Computed values

r2SCAN0 predicts that Li4GeS4 (Pnma) has a unit cell volume (Z = 4) of 664.2 Å³.

TM predicts that WPt2Cu (P4/mmm) has a unit cell volume (Z = 1) of 56.81 Å³ and a volume per atom of 14.20 Å³.

DFT (PBE) predicts that BeB2O4 (I-42d) has a volume of the unit cell of 187.6 Å³, a number of atoms in the cell of 28 and a volume per atom of 6.700 Å³.

r2SCAN meta-GGA predicts that ZrTaSi (I4/mmm) has a volume of the conventional unit cell (Z = 4) of 217.7 Å³ and a volume per atom of 18.14 Å³.

MACE-MPA-0 (machine-learned potential) gives ScAl3O6 (Pm) a unit cell volume (10 atoms) of 107.2 Å³.

DFT (PBEsol) gives AuBi3 (P4/mmm) a conventional cell volume of 120.5 Å³ and a number of formula units Z of 1.

r2SCAN meta-GGA predicts that Fe4Pd5Pt4 (I4/m) has a unit cell volume of 374.4 Å³ and a number of atoms in the cell of 26.

r2SCAN meta-GGA predicts that Ta4Mo5 (Fmmm) has a unit cell volume of 598.0 Å³ and a number of formula units Z of 4.

DFT-LDA predicts that Nb12SnGe3 (Fm-3) has a volume of the conventional unit cell of 1067 Å³ and a number of atoms in the cell of 64.

r2SCAN+rVV10 gives PrYb3S6 (P2_1/m) a cell volume V (20 atoms) of 457.2 Å³ and a volume per atom of 22.86 Å³.

r2SCAN meta-GGA gives TlLaSTe (R3m) a unit cell volume (hexagonal axes) of 404.7 Å³, a number of formula units Z of 3 and a volume per atom of 33.73 Å³.

SCAN predicts that MgHfIrGa (F-43m) has a unit-cell volume of 259.3 Å³ and a number of formula units Z of 4.

r2SCAN-L predicts that Ti (R-3m) has a unit cell volume (hexagonal axes) of 155.9 Å³ and a number of atoms in the cell of 9.

r2SCAN meta-GGA predicts that La3Pt4Ge16 (I4/mmm) has a unit cell volume (46 atoms) of 935.6 Å³.

DFT (PBEsol) predicts that RuNi5Sn2 (I4/mmm) has a unit cell volume of 207.9 Å³ and a number of formula units Z of 2.

PET-OMat-S (machine-learned potential) predicts that Fe7Co2 (P-3m1) has a unit cell volume of 103.5 Å³, a number of formula units Z of 1 and a volume per atom of 11.50 Å³.

HSE06 hybrid DFT gives NaHg2GaSe4 (I-4) a conventional cell volume (Z = 2) of 452.3 Å³.

r2SCAN+rVV10 predicts that InNbO3 (R-3) has a cell volume V (hexagonal axes) of 503.1 Å³, a number of formula units Z of 6 and a volume per atom of 16.77 Å³.

DFT (PBEsol) gives TiV5Cr2 (I4/mmm) a cell volume V (Z = 2) of 204.5 Å³.

r2SCAN+rVV10 gives SC16 GaAs (Pa-3) a volume of the unit cell of 333.1 Å³, a number of formula units Z of 8 and a volume per atom of 20.82 Å³.

PET-MAD-S 1.6+D3(BJ) (machine-learned potential) predicts that ordered Hg0.5Zn0.5S0.5Se0.5 (R3m) has a volume of the conventional unit cell (hexagonal axes, 12 atoms) of 286.5 Å³.

DFT (PBE) predicts that Zn4CdSSe2Te2 (Cm) has a unit-cell volume (20 atoms) of 526.3 Å³.

r2SCAN meta-GGA predicts that Ga2RuO5 (Pc) has a cell volume (Z = 8) of 637.4 Å³ and a volume per atom of 9.960 Å³.

DFT-LDA predicts that ScAgS2 (P-42_1m) has a conventional cell volume (Z = 2) of 143.3 Å³ and a volume per atom of 17.92 Å³.